{"formula": "RbFeO3", "sg": "Pnma, no. 62", "xc": "r2SCAN+U", "unit cell volume (20 atoms) [Å³]": 346.2}
{"formula": "In2GaPSb2", "sg": "Cm", "xc": "r2SCAN", "unit cell volume (12 atoms) [Å³]": 355.4}
{"formula": "FePbGe", "sg": "Ima2", "xc": "r2SCAN", "unit cell volume (12 atoms) [Å³]": 226.9, "volume per atom [Å³]": 18.91}
{"formula": "HfTa3C4", "sg": "P4/mmm, no. 123", "xc": "PET-MAD-S 1.6 (machine-learned potential)", "unit cell volume [Å³]": 91.19, "number of atoms in the cell": 8, "volume per atom [Å³]": 11.40}
{"formula": "CdZn4Te4S", "sg": "Imm2", "xc": "r2SCAN+rVV10", "unit cell volume [Å³]": 547.2, "number of formula units Z": 2}
{"formula": "CaCuGa4", "sg": "Cmcm, no. 63", "xc": "r2SCAN", "unit cell volume [Å³]": 425.8, "number of atoms in the cell": 24}
{"formula": "TiSi4C5", "sg": "Imm2, no. 44", "xc": "PBE", "unit cell volume (Z = 2) [Å³]": 220.6}
{"formula": "Sn3Pb2Si3", "sg": "Amm2, no. 38", "xc": "PBEsol", "unit cell volume [Å³]": 480.9, "number of atoms in the cell": 16}
{"formula": "Zr5Ni6Sn5", "sg": "I-4m2, no. 119", "xc": "r2SCAN", "unit cell volume (32 atoms) [Å³]": 581.1}
{"formula": "ReW3O12", "sg": "Im-3m, no. 229", "xc": "r2SCAN", "unit cell volume [Å³]": 438.0, "number of atoms in the cell": 32}
{"formula": "W2GaP", "sg": "P4mm", "xc": "HSEsol", "unit cell volume [Å³]": 56.91, "number of formula units Z": 1}
{"formula": "Li2CeAs2", "sg": "P-3m1, no. 164", "xc": "r2SCAN", "unit cell volume (5 atoms) [Å³]": 107.7, "volume per atom [Å³]": 21.54}
{"formula": "ZnMnSeTe", "sg": "Pm, no. 6", "xc": "MACE-MPA-0 (machine-learned potential)", "unit cell volume (4 atoms) [Å³]": 87.82}
{"formula": "BeZnO2", "sg": "P3m1", "xc": "AM05", "unit cell volume [Å³]": 37.16, "number of atoms in the cell": 4}
{"formula": "BaFeSi2O6", "sg": "P4/m, no. 83", "xc": "r2SCAN+U", "unit cell volume (Z = 2) [Å³]": 294.0, "volume per atom [Å³]": 14.70}
{"formula": "CdPb3Sn2S6", "sg": "Pm, no. 6", "xc": "PBEsol", "unit cell volume (Z = 1) [Å³]": 290.1}